* Fe4Pt3Co in C2/m: DFT-PBEsol volume of the conventional unit cell 204.7 Å³, number of formula units Z 2
* niobium molybdenum selenide NbMo₃Se₈ in Pmm2: PBE+D3(BJ) volume of the conventional unit cell 239.5 Å³, number of formula units Z 1, volume per atom 19.96 Å³
* ScIn4AlN6 in Cm: DFT-PBE volume of the conventional unit cell (Z = 2) 355.5 Å³
* C₁₁H₁₈O₃S₂ in P2₁: r2SCAN+rVV10 volume of the conventional unit cell 595.0 Å³, number of atoms in the cell 68, volume per atom 8.750 Å³